{"compound": "Ag2TaNb5O16", "space_group": "P1", "method": "GGA-PBEsol", "lowest optical phonon frequency at Γ (imaginary shown as negative) [cm⁻¹]": 56.64, "⟨ε∞⟩": 6.635, "directionally averaged long-wavelength refractive index": 2.576}